Computed values

We ran r2SCAN+rVV10 on 1L PtS2 supported on Ti3C2Cl2 and found that its ideal work of separation (unrelaxed) is 0.246 J/m2, its interfacial separation d_int is 3.34 Å, its contact work function is 4.51 eV and its E_vac(with sheet) − E_vac(without sheet) is 0.253 eV.